First-principles data

Within DFT (PBEsol), monoclinic GeSSnTe in #8 is found to have a cell volume V of 200.5 Å³ and a number of formula units Z of 2.
Within DFT (PBEsol), rhombohedral Cd2SeTe in #160 is found to have a unit cell volume (hexagonal axes) of 370.4 Å³ and a number of formula units Z of 3.
cubic NaSb2 in #227 was studied in DFT (r2SCAN), where its volume of the unit cell (24 atoms) equals 723.5 Å³.
Within DFT (r2SCAN), orthorhombic CoRuSi2Ti2 in #31 is found to have a cell volume (Z = 2) of 163.9 Å³.
cubic Cs2GeI6Pb in #225 was studied in DFT (PBEsol), where its unit-cell volume (Z = 4) equals 1763 Å³.
Na2HgSnSe4 in I-42m was studied in DFT (PBEsol), where its conventional cell volume (16 atoms) equals 396.7 Å³ and its volume per atom equals 24.79 Å³.
Within DFT (r2SCAN), rhombohedral MgO in #160 is found to have a conventional cell volume (hexagonal axes, 18 atoms) of 213.3 Å³ and a volume per atom of 11.85 Å³.
Within DFT (r2SCAN), BaGe4O9 in P-6c2 is found to have a unit cell volume of 397.0 Å³, a number of atoms in the cell of 28 and a volume per atom of 14.18 Å³.
monoclinic CuPtRh6 in #12 was studied in hybrid DFT (HSE06), where its unit cell volume (16 atoms) equals 216.4 Å³.
orthorhombic Al2B3N5 in #42 was studied in rev-vdW-DF2, where its unit cell volume (Z = 4) equals 414.9 Å³ and its volume per atom equals 10.37 Å³.
ZnMoPt6 in P4/mmm was studied in DFT (r2SCAN), where its unit-cell volume (8 atoms) equals 120.0 Å³.
monoclinic Ga5KTe8 in #3 was studied in DFT (r2SCAN), where its volume of the unit cell equals 477.7 Å³ and its number of atoms in the cell equals 14.
rhombohedral Al9CaMg2 in #166 was studied in DFT (r2SCAN), where its cell volume V (hexagonal axes) equals 683.3 Å³, its number of formula units Z equals 3 and its volume per atom equals 18.98 Å³.
tetragonal CsF4Ga in #123 was studied in PET-MAD-S 1.6 (machine-learned potential), where its cell volume (6 atoms) equals 96.74 Å³ and its volume per atom equals 16.12 Å³.
orthorhombic ordered RbAuSe0.5S0.5 in #38 was studied in DFT (PBEsol), where its unit cell volume equals 368.1 Å³ and its number of atoms in the cell equals 12.
tetragonal H2Mg was studied in HSEsol, where its cell volume V equals 59.52 Å³, its number of atoms in the cell equals 6 and its volume per atom equals 9.920 Å³.
trigonal Bi2GaInO6 in #164 was studied in DFT-LDA, where its unit cell volume equals 143.4 Å³ and its number of formula units Z equals 1.
monoclinic Ge4Se2SnTe3 in #8 was studied in PET-MAD-S 1.6 (machine-learned potential), where its unit cell volume equals 547.4 Å³ and its number of formula units Z equals 2.
MgCdS2 in Pna21 was studied in r2SCAN+rVV10, where its unit cell volume equals 379.5 Å³, its number of formula units Z equals 4 and its volume per atom equals 23.72 Å³.
trigonal Al2NP in #156 was studied in PET-OMat-S (machine-learned potential), where its volume of the unit cell (4 atoms) equals 60.98 Å³ and its volume per atom equals 15.24 Å³.
tetragonal Al2GaInZn in #107 was studied in PBEsol+D3, where its volume of the conventional unit cell (Z = 2) equals 184.3 Å³ and its volume per atom equals 18.43 Å³.
tetragonal MgNa2Se4Sn in #82 was studied in DFT (r2SCAN), where its volume of the conventional unit cell equals 470.9 Å³ and its number of formula units Z equals 2.
Within DFT (r2SCAN), NaAuPb in F-43m is found to have a unit cell volume of 313.3 Å³ and a number of atoms in the cell of 12.
tetragonal Ba2Sb in #139 was studied in PET-MAD-S 1.6 (machine-learned potential), where its unit-cell volume (12 atoms) equals 513.7 Å³ and its volume per atom equals 42.80 Å³.
monoclinic B6CuNi5 in #8 was studied in PET-OMat-S (machine-learned potential), where its volume of the unit cell (24 atoms) equals 215.0 Å³ and its volume per atom equals 8.959 Å³.
rhombohedral ClSc in #166 was studied in PBE+D3(BJ), where its volume of the conventional unit cell (hexagonal axes) equals 273.3 Å³ and its number of atoms in the cell equals 12.
Within PET-OMat-S (machine-learned potential), VTaO4 in I41md is found to have a unit cell volume of 276.8 Å³ and a number of formula units Z of 4.
orthorhombic Al3Cu3Nb2Ni3Ti in #44 was studied in hybrid DFT (HSE06), where its conventional cell volume (24 atoms) equals 319.9 Å³.
Within r2SCAN+SOC, orthorhombic LaS2 in #71 is found to have a unit cell volume (Z = 4) of 320.2 Å³.
tetragonal AuPt3 in #139 was studied in DFT (PBEsol), where its cell volume V equals 123.9 Å³ and its number of formula units Z equals 2.
Within PBE+U, tetragonal LuO8Sr2V3 in #99 is found to have a unit cell volume (14 atoms) of 181.9 Å³ and a volume per atom of 12.99 Å³.
Ba2MoN2 in P63/m was studied in DFT (r2SCAN), where its unit-cell volume (Z = 6) equals 695.7 Å³ and its volume per atom equals 23.19 Å³.